DFT results

We ran DFT-r2SCAN on Ta3Nb2Ru (Imma) and found that its unscreened free-carrier plasma energy ħω_p is 5.78 eV, its minimum Drude plasma frequency over polarization directions is 5.35 eV, its ħω of the lowest plasmon is 14.50 eV, its −ε$_{1}$/ε$_{2}$ at 633 nm is 0.09, its solar-weighted absorptance of an optically thick sample is 34 % and its T$_{lum}$ (film thickness 10 nm) is 18 %.
When NaRb2TlI6 (R-3) is calculated with r2SCAN+rVV10, the heat of formation is -1.33 eV per atom.
We ran r2SCAN+rVV10 on orthorhombic SrRuO$_{3}$ (100) grown on cubic Cu$_{3}$TaS$_{4}$ (110) (remark: this method failed a lab check: work of separation) and found that its work of separation is 1.44 J m⁻².
When F on the Te site in gold aluminum telluride (AuAlTe$_{2}$) (P4$_{2}$/m, No. 84) (at the defect's most favorable μ limit) is calculated with r2SCAN+rVV10 with HSE06 band edges, the ΔE$_{f}$(q = +1) with the Fermi energy at the VBM is 0.31 eV and the ΔE$_{f}$(q = -1) with the Fermi energy at the VBM is 3.04 eV.
We ran DFT-HSE06 on cesium potassium sodium chloride (CsKNaCl$_{3}$) (P2$_{1}$/m, No. 11) and found that its computed smallest direct gap is 6.06 eV and its computed band gap including spin-orbit coupling is 6.05 eV.
We ran r2SCAN shifted to the HSE06 gap+SOC on rubidium cerium telluride (Rb$_{2}$CeTe$_{3}$) (C2/m, No. 12) and found that its refractive index n$_{a}$ at 589 nm is 2.48, its refractive index along the b axis at 589 nm is 2.48 and its refractive index at 589 nm normal to the ab plane is 2.52.
We ran DFT-r2SCAN on ruthenium beryllium oxide (Ru$_{2}$BeO) (P3m1, No. 156) and found that its computed E$_{g}$ is 0.00 eV.
When CuAg$_{2}$P$_{4}$O$_{12}$ (C2/c, No. 15) is calculated with DFT-r2SCAN, the Cu local moment is 0.74 Bohr magnetons.
We ran r2SCAN+rVV10 with HSE06 band edges on a film of orthorhombic Ni$_{3}$B (011) on orthorhombic MgNb$_{2}$O$_{6}$ (110) (remark: this method failed a lab check: a barrier's change between two metals on one substrate) and found that its barrier height Φ$_{Bn}$ is 1.59 eV and its barrier height Φ$_{Bp}$ is 3.59 eV.
When calcium rhodium iridium boride (Ca$_{2}$Rh$_{4}$IrB$_{4}$) (Fmmm, No. 69) is calculated with DFT-r2SCAN, the interband contribution to ε$_{2}$ at 3 eV is 12 and the interband contribution to ε$_{2}$ at 5 eV is 7.1.
When electrons in CsReF8 (P4/nmm) is calculated with HSE06+SOC (remark: The electrons are so heavy that they may hop rather than move in bands, which the calculation assumes), the (S²σ/τ)_max at T = 300 K is 7.0 ×10¹⁰ W/(m K² s), the (S²σ/τ)_max at T = 600 K is 5.2 ×10¹⁰ W/(m K² s) and the (S²σ/τ)_max at T = 900 K is 3.8 ×10¹⁰ W/(m K² s).
We ran r2SCAN, quasi-harmonic to first order on CuHg2AlS4 (I-4) and found that its direction-averaged linear expansion coefficient α$_{L}$(300 K) computed with the r2SCAN functional is 7.6 ppm/°C, its mean linear CTE (300–1000 K, r2SCAN) is 8.5 ppm/°C, its mode-averaged Grüneisen parameter at 300 K calculated with the r²SCAN functional is 0.929 and its r2SCAN thermal pressure coefficient at 300 K is 1.59 MPa/K.
We ran r2SCAN+rVV10 on cesium lithium thallium antimonide (CsLiTlSb) (R3m, No. 160) and found that its DOS effective mass m$_{d}$* of the conduction band is 1.1 m_0, its effective density of states for electrons at T = 300 K is 3.1e+19 cm^-3, its splitting between the lowest and second-lowest conduction bands is 1.31 eV, its hole effective mass m$_{h}$* is 0.47 m_0, its density-of-states mass m$_{d}$* for holes is 1.4 m_0 and its N$_{v}$ at 300 K is 4.1e+19 cm^-3.
When β-Ga2Se3 (Cc) is calculated with r2SCAN+SOC, the σ/τ in the direction of maximum conductivity at zero doping and T = 900 K is 0.00044 ×10¹⁸ per Ω m s, the intrinsic conductivity per relaxation time σ/τ at 900 K along the second most conductive axis is 0.00029 ×10¹⁸ per Ω m s and the undoped σ/τ along the least conducting axis at 900 K is 0.00023 ×10¹⁸ per Ω m s.
We ran r2SCAN+rVV10 with HSE06 band edges on the orthorhombic Y$_{3}$TaO$_{7}$ (110)/monoclinic La$_{2}$SiO$_{5}$ (10$\bar{1}$) heterointerface and found that its ΔE$_{v}$ (Y$_{3}$TaO$_{7}$ relative to La$_{2}$SiO$_{5}$) is 0.18 eV and its ΔE$_{c}$ (Y$_{3}$TaO$_{7}$ relative to La$_{2}$SiO$_{5}$) is -1.00 eV.
When Ba on the In site in zinc-blende indium arsenide (F$\bar{4}$3m, No. 216) (at the defect's most favorable μ limit) is calculated with r2SCAN+rVV10 with HSE06 band edges (remark: further charges may be stable), the ΔE$_{f}$(q = +1) with the Fermi energy at the VBM is 2.28 eV, the ΔE$_{f}$(q = 0) with the Fermi energy at the VBM is 2.53 eV and the ΔE$_{f}$(q = -1) with the Fermi energy at the VBM is 3.25 eV.
We ran DFT-r2SCAN on zirconium zinc carbide (Zr$_{4}$ZnC$_{2}$) (Cmcm, No. 63) and found that its interband contribution to ε$_{2}$ at 3 eV is 12 and its interband contribution to ε$_{2}$ at 5 eV is 9.1.
When ScB$_{4}$Sb$_{5}$ (I$\bar{4}$, No. 82) is calculated with DFT-HSE06, the electron effective mass is 0.75 m_0.
When lithium strontium neptunium chloride (Li$_{2}$SrNpCl$_{8}$) (P2/m, No. 10) is calculated with DFT-HSE06, the computed E$_{g}$ is 3.40 eV.
When InPSe2S2 (C2) is calculated with r2SCAN, static, by perturbation theory, the static SHG d$_{max}$ (parallel polarizations) is 53.89 pm/V and the static powder d$_{eff}$ is 36.96 pm/V.
We ran r2SCAN+SOC on n-type carriers in hexagonal lanthanum chloride (P6$_{3}$/m, No. 176) (remark: The electrons are so heavy that they may hop rather than move in bands, which the calculation assumes) and found that its (S²σ/τ)_max at T = 300 K is 1.8 ×10¹⁰ W/(m K² s), its (S²σ/τ)_max at T = 600 K is 1.5 ×10¹⁰ W/(m K² s) and its (S²σ/τ)_max at T = 900 K is 1.2 ×10¹⁰ W/(m K² s).
When barium cerium plutonium oxide (Ba$_{4}$CePu$_{3}$O$_{12}$) (Cm, No. 8) is calculated with r2SCAN+U, the heat of formation is -3.39 eV per atom.
When O on F's site in Ba4La3F17 (P1) (site 1a at 0.06 0.29 0.96) is calculated with r2SCAN with HSE06 band edges, the ε(+/0) − E$_{v}$ is 1.50 eV, the E$_{c}$ − ε(+/0) is 6.77 eV, the ε(0/−) − E$_{v}$ is 3.05 eV and the E$_{c}$ − ε(0/−) is 5.22 eV.
When KVMoF6 (P312) is calculated with r2SCAN+U shifted to the HSE06 gap, the n(E ⊥ c) at 589 nm is 1.51 and the refractive index at 589 nm for light polarized along c is 1.47.